delafossite AgRhO2 (R-3m), Sr on Ag's site, in the growth that favours it most by r²SCAN with HSE06 band edges (remark: further charges may be stable) → formation energy (EF = Eg/2) 3.07 eV
HgCdO2 (C2/m), Li_Cd defect, μi fixed by the host's decomposition phases by r²SCAN with HSE06 band edges (remark: further charges may be stable; The perfect crystal gains by a distortion that a defect or a carrier set off in another calculation, so it is probably unstable at 0 K, and these numbers are for the undistorted form) → formation energy (EF = Eg/2) 1.60 eV
BaAu2O4 (I4_1/a), O_i defect, μi fixed by the host's decomposition phases by r²SCAN with HSE06 band edges (remark: further charges may be stable) → formation energy (EF = Eg/2) 2.33 eV
CuAlSeS (I2_12_12_1), S_Se defect, defect formation energy minimized over growth conditions by r²SCAN with HSE06 band edges → formation energy (EF = Eg/2) 0.02 eV
YAlTeO6 (P-31c), V_Te defect, defect formation energy minimized over growth conditions by r²SCAN with HSE06 band edges → formation energy (EF = Eg/2) 10.21 eV
rhombohedral ScInB2O6 (R-3), Tb dopant on an In site, growth conditions most conducive to defect formation by r²SCAN with HSE06 band edges (remark: further charges may be stable) → formation energy (EF = Eg/2) 0.29 eV
InSiP3 (Pnma), V_Si defect, defect formation energy minimized over growth conditions by r²SCAN with HSE06 band edges (remark: further charges may be stable) → formation energy (EF = Eg/2) 1.33 eV
erbium pyrogermanate (Er2Ge2O7), antisite Ge on the Er sublattice, in the growth that favours it most by r²SCAN with HSE06 band edges (remark: further charges may be stable) → formation energy (EF = Eg/2) 1.50 eV
In2AsP (P-4m2), V_As defect, defect formation energy minimized over growth conditions by r²SCAN+rVV10 with HSE06 band edges (remark: further charges may be stable) → formation energy (EF = Eg/2) 1.73 eV
Ag2Zn3F8 (C2/m), O on F's site, site 4i at 0.1 0 0.67, in the growth that favours it most by r²SCAN with HSE06 band edges (remark: further charges may be stable) → formation energy (EF = Eg/2) 1.35 eV
lanthanum sesquisulfide (Pnma), V_La defect, Wyckoff 4c, x = 0.14, y = 0.25, z = 0.2, in the chemical potential limit that most favors the defect by r²SCAN+rVV10 with HSE06 band edges (remark: further charges may be stable) → formation energy (EF = Eg/2) 3.12 eV
Hg2ZnS3 (Cmc2_1), Zn_Hg defect, defect formation energy minimized over growth conditions by r²SCAN with HSE06 band edges → formation energy (EF = Eg/2) 0.04 eV
Y3Cu3Sb4 (I-43d), Zr on Y's site, in the growth that favours it most by r²SCAN with HSE06 band edges → formation energy (EF = Eg/2) 0.60 eV
natrotantite (Na2Ta4O11), Ti_Ta defect, at (0.36, 0, 0.25), Wyckoff 18e, for the growth condition that minimizes the defect's E_f by r²SCAN with HSE06 band edges → formation energy (EF = Eg/2) 0.35 eV
Ba3Bi2(PO4)4 (C2/c), F_O defect, Wyckoff position 8f (0.07, 0.09, 0.05), at the chemical potential limit most favorable to the defect by r²SCAN with HSE06 band edges → formation energy (EF = Eg/2) 0.25 eV
Ba3ThSe5S2 (Imm2), Ba vacancy, site 2a at 0 0 0, in the growth that favours it most by r²SCAN+rVV10 with HSE06 band edges → formation energy (EF = Eg/2) 0.93 eV